First-principles data

TaNb3Ni2 (space group Fmm2, no. 42) was studied in r2SCAN (remark: metallic, and in good metals electrons carry most of the heat), where its B/G equals 2.90, its longitudinal sound velocity equals 5.47 km s⁻¹, its transverse speed of sound equals 2.66 km s⁻¹, its Debye sound velocity vD equals 2.99 km s⁻¹, its θD equals 356 K and its minimum lattice thermal conductivity equals 0.96 W/m·K. NbV2WMo5 (space group Cmc21, no. 36) was studied in r2SCAN, where its N(EF) equals 0.54 per eV per atom. Within r2SCAN, FeNiPd4 (space group C2/m, no. 12) is found to have a 44 component of the elastic stiffness tensor in Voigt notation of 83.9 GPa, a 55 component of the elastic stiffness tensor in Voigt notation of 85.1 GPa, a 66 component of the elastic stiffness tensor in Voigt notation of 45.4 GPa, a 15 component of the elastic stiffness tensor in Voigt notation of 11.1 GPa, a 25 component of the elastic stiffness tensor in Voigt notation of 18.0 GPa and a 35 component of the elastic stiffness tensor in Voigt notation of -15.6 GPa. NbNi9Si2 (space group P4/mmm, no. 123) was studied in r2SCAN, where its bulk resistivity times mean free path along the axis where the product is largest equals 83.5 ×10⁻¹⁶ Ω m². Ni3Sn-type MoRh3 (at 600 kelvin) was studied in r2SCAN, where its frequency ω at which the normalized cumulative κL reaches 50% equals 142 cm⁻¹ and its frequency ω at which the normalized cumulative κL reaches 90% equals 195 cm⁻¹. crystalline NbW on amorphous ZrO2 with 4.5 O/nm² between them was studied in r2SCAN (remark: a learned potential made the glass), where its metal work function after separation from the dielectric equals 5.191 eV and its unrelaxed work of separation equals 3.566 J/m². Within r2SCAN, by a search for non-collinear orders, WFe2CoP2 (space group Pmn21, no. 31) is found to have a total magnetic moment allowing for noncollinear order of 4.80 μB per formula unit. Within r2SCAN, LaMnRhSi2 (space group I-4m2, no. 119) is found to have a La-site Vzz of -3.47 ×10²¹ V/m², an EFG asymmetry parameter η at the La site of 0.58, a magnitude of the La quadrupole coupling constant of 17.3 MHz, a highest ν_NQR(La) of 3.57 MHz, a Mn-site Vzz of 0.75 ×10²¹ V/m² and an EFG asymmetry parameter η at the Mn site of 0.51.